DFT results

MgCd₂Se₂Te [No. 44]; PET-OMat-S (machine-learned potential); conventional cell volume (12 atoms) 372.9 Å³
body-centered cubic vanadium metal; AM05; volume of the conventional unit cell 25.89 Å³; number of atoms in the cell 2; volume per atom 12.95 Å³
BaSrHfPbO₆ [No. 25]; DFT (PBE); unit cell volume 152.8 Å³; number of formula units Z 1
Rb₄Cr₃Cl₁₀ [No. 139]; r2SCAN+U+rVV10; unit cell volume 877.5 Å³; number of atoms in the cell 34; volume per atom 25.81 Å³
Hf₂ZrSnO₈ [No. 121]; DFT (PBEsol); unit cell volume 266.1 Å³; number of atoms in the cell 24; volume per atom 11.09 Å³
MgLaNi₂Bi₂ [No. 164]; DFT (r2SCAN); unit cell volume 129.3 Å³; number of formula units Z 1
Sb(N3)3 [P-1]; r2SCAN+rVV10; volume of the conventional unit cell 282.0 Å³; number of formula units Z 2
NaGa₅S₈ [No. 111]; r2SCAN+rVV10; unit cell volume (14 atoms) 317.5 Å³
ZnSnSe [P3m1]; r2SCAN+SOC; cell volume V (3 atoms) 67.42 Å³
Zn3Be8GaTe12 [P1]; r2SCANh; unit cell volume (Z = 2) 1181 Å³
Li₂MgMnF₆ [No. 146]; r2SCAN+U; volume of the unit cell (hexagonal axes, Z = 3) 313.8 Å³; volume per atom 10.46 Å³
BaCu₂O₂ [No. 141]; DFT (PBEsol); unit cell volume (20 atoms) 320.4 Å³
MgAl2HfO6 [R32]; DFT (PBE); unit cell volume (hexagonal axes) 288.4 Å³; number of formula units Z 3; volume per atom 9.613 Å³
zircon-type thulium(III) phosphate; r2SCAN+rVV10; unit cell volume (Z = 4) 272.6 Å³
Fe₉O₁₀ [No. 2]; r2SCAN+U+rVV10; volume of the conventional unit cell 196.5 Å³; number of atoms in the cell 19
Ba2Cd [I4/mmm]; DFT (PBEsol); unit cell volume 261.9 Å³; number of atoms in the cell 6; volume per atom 43.65 Å³
silicon monophosphide (SiP) [No. 164]; vdW-DF-cx; unit cell volume 80.96 Å³; number of atoms in the cell 4
NaAgF₄ [No. 140]; r2SCAN+rVV10; conventional cell volume 306.5 Å³; number of formula units Z 4
Y₂Pt₃Si [No. 2]; DFT (r2SCAN); volume of the conventional unit cell (Z = 2) 231.1 Å³; volume per atom 19.26 Å³
FrAg₃S₂ [No. 164]; r2SCAN+SOC; volume of the unit cell 194.1 Å³; number of atoms in the cell 6
Sn₃PbSi₂ [No. 44]; optB88-vdW; unit cell volume 382.0 Å³; number of atoms in the cell 12
Li₃FeHP₂O₈ [No. 2]; r2SCAN+U; conventional cell volume 142.2 Å³; number of atoms in the cell 15; volume per atom 9.480 Å³
MgLaPt₂Al₂ [No. 164]; DFT (PBEsol); conventional cell volume 115.7 Å³; number of formula units Z 1; volume per atom 19.29 Å³
Rb₃Pr₃ZrS₈ [No. 166]; r2SCAN+rVV10; cell volume V (hexagonal axes, 45 atoms) 1359 Å³; volume per atom 30.20 Å³